Compound, Space group, Theory, Result
ZnIn2SnN4, "I-4, no. 82", N12, unit cell volume (Z = 2) 229.9 Å³; volume per atom 14.37 Å³
Pd2Pb13Bi2, "I4/mmm, no. 139", r2SCAN meta-GGA, unit cell volume (34 atoms) 995.5 Å³